Computed values

Q: What does r2SCAN meta-GGA give for tetragonal Al5Pd4Rh (space group P4/mmm, no. 123)?
A: The energy above the convex hull is 38 meV atom⁻¹, the E_coh is 4.92 eV per atom, the D(EF) is 0.34 per eV per atom, the Sommerfeld parameter γ from the bare DOS at EF is 8.1 mJ/(mol K²) and the mass density is 7.87 g/cc.

Q: What does r2SCAN meta-GGA give for cubic InRhNiZr (space group F-43m, no. 216)?
A: The energy above the convex hull is 46 meV atom⁻¹, the E_coh is 5.14 eV per atom, the D(EF) is 0.38 per eV per atom, the Sommerfeld parameter γ from the bare DOS at EF is 3.60 mJ/(mol K²) and the mass density is 9.35 g/cc.

Task: estimate the r2SCAN meta-GGA result for florenskyite (FeTiP).
Answer: energy above the convex hull 16 meV atom⁻¹, E_coh 5.23 eV per atom, D(EF) 0.58 per eV per atom, Sommerfeld parameter γ from the bare DOS at EF 4.08 mJ/(mol K²) and mass density 5.93 g/cc

Task: estimate the r2SCAN meta-GGA result for orthorhombic ZnAgSr2 (space group Amm2, no. 38).
Answer: energy above the convex hull 3 meV atom⁻¹, E_coh 2.22 eV per atom, D(EF) 0.67 per eV per atom, Sommerfeld parameter γ from the bare DOS at EF 6.32 mJ/(mol K²) and mass density 4.58 g/cc

Task: estimate the r2SCAN meta-GGA result for tetragonal Zn4Cu3Ni (space group P4/mmm, no. 123).
Answer: energy above the convex hull 9 meV atom⁻¹, E_coh 2.91 eV per atom, D(EF) 0.30 per eV per atom, Sommerfeld parameter γ from the bare DOS at EF 5.60 mJ/(mol K²) and mass density 8.66 g/cc

Q: What does r2SCAN meta-GGA give for La3RhPt8 (space group R-3m)?
A: The energy above the convex hull is 11 meV atom⁻¹, the E_coh is 6.20 eV per atom, the D(EF) is 0.74 per eV per atom, the Sommerfeld parameter γ from the bare DOS at EF is 20.9 mJ/(mol K²), the mass density is 15.03 g/cc and the DFT+SOC formation energy is -0.953 eV per atom.

Q: What does r2SCAN meta-GGA give for MnGe2 (space group C2/m)?
A: The energy above the convex hull is 203 meV atom⁻¹, the E_coh is 3.56 eV per atom, the D(EF) is 0.51 per eV per atom, the Sommerfeld parameter γ from the bare DOS at EF is 3.63 mJ/(mol K²) and the mass density is 6.82 g/cc.

Task: estimate the r2SCAN meta-GGA result for monoclinic Cr4Ti2Ge3C3 (space group C2/c, no. 15).
Answer: energy above the convex hull 4 meV atom⁻¹, E_coh 5.16 eV per atom, D(EF) 0.57 per eV per atom, Sommerfeld parameter γ from the bare DOS at EF 16.2 mJ/(mol K²) and mass density 6.42 g/cc